Calculated properties

Compound & Symmetry & Case & Theory & Remark & Result \\
\hline
NiGa$_2$Se$_4$ & P$\bar{3}$m1, #164 & at T = 300 K & r2SCAN+rVV10 & - & median free path ℓ of the phonons that carry heat 48 nm; median group velocity of heat-carrying phonons 2.1 km s⁻¹; median lifetime of the phonons responsible for heat conduction 21 ps \\
Ag$_2$Co$_2$NpS$_6$ & C2/m, #12 & - & r²SCAN & - & E$_{form}$ -0.72 eV atom⁻¹ \\
Mg2CoBr6 & P-31m & - & r2SCAN+U+rVV10 & - & magnitude of the Co quadrupole coupling constant 83.4 MHz; maximum cobalt nuclear quadrupole resonance (NQR) frequency 17.9 MHz; bromine electric field gradient (V$_{zz}$) 5.99 ×10²¹ V/m²; Br-site field-gradient asymmetry parameter 0.49; magnitude of the Br quadrupole coupling constant 44.7 MHz; maximum bromine nuclear quadrupole resonance (NQR) frequency 23.2 MHz \\
Pb2SiO4 & P21/c & - & B3LYP & - & magnetic moment per atom 0.00 μB/atom \\
Na$_5$HBr$_3$F & Cm, #8 & - & r²SCAN & without LO-TO splitting & maximum zone-center phonon frequency (no LO-TO splitting) 722 cm⁻¹ \\
CdSbS$_2$Cl & Pnma, #62 & chlorine-on-sulfur antisite defect, Wyckoff position 4c at (0.24, 0.25, 0.33), growth conditions giving the defect its lowest formation energy & r2SCAN with HSE06 band edges & - & defect formation enthalpy with the Fermi energy at midgap 0.20 eV \\
GaAl$_2$As$_2$Sb & I$\bar{4}$m2, #119 & external pressure of 1.5 GPa & RS-DDH & - & calculated E$_{gap}$ 1.60 eV \\
Y4GeTe4 & C2/m & - & r2SCAN+rVV10 & - & germanium electric field gradient (V$_{zz}$) 0.33 ×10²¹ V/m²; Ge-site field-gradient asymmetry parameter 0.14; magnitude of the Ge quadrupole coupling constant 1.57 MHz; maximum germanium nuclear quadrupole resonance (NQR) frequency 0.262 MHz \\